BaCaCs2Se4Zn (Cm) by r2SCAN → conventional cell volume 659.7 Å³, number of atoms in the cell 18, volume per atom 36.65 Å³
AlN5Sc3Y (Cm) by PET-OMAD-S (machine-learned potential) → conventional cell volume 225.7 Å³, number of formula units Z 2
BaNiS2 (P4/nmm) by PBEsol → conventional cell volume 164.9 Å³, number of formula units Z 2
WC-type NbN (P-6m2) by r2SCAN → conventional cell volume 21.70 Å³, number of atoms in the cell 2, volume per atom 10.85 Å³
Se8TaW3 (Pmm2) by PBE+D3(BJ) → conventional cell volume (Z = 1) 241.8 Å³
MgZnSi2O6 (Cm) by rigid-ion Morse (force field) → conventional cell volume 200.8 Å³, number of formula units Z 2, volume per atom 10.04 Å³
lithium fluoride (LiF) (Pm-3m) by SevenNet-0 (machine-learned potential) → conventional cell volume (Z = 1) 16.70 Å³
CaLa5S8 (I-4) by TM → conventional cell volume 649.9 Å³, number of atoms in the cell 28, volume per atom 23.21 Å³